## CoBe5 (space group F-43m)
r2SCAN results
number of interstitial electrons per formula unit: 4.80

## Zr8Al (space group I4/mmm)
r2SCAN results
number of interstitial electrons per formula unit: 0.05

## La4RuAg (space group F-43m)
r2SCAN results
number of interstitial electrons per formula unit: 0.04

## SrMg2Ir2B (space group P4/mmm)
r2SCAN results
number of interstitial electrons per formula unit: 0.76

## Ca3Ni2 (space group R-3)
r2SCAN results
number of interstitial electrons per formula unit: 0.05

## CrIrBe4 (space group F-43m)
r2SCAN results
number of interstitial electrons per formula unit: 2.74

## Tb4RhIn (space group F-43m)
r2SCAN results
number of interstitial electrons per formula unit: 0.04

## Y12Ni6Ag (space group Im-3)
r2SCAN results
number of interstitial electrons per formula unit: 1.32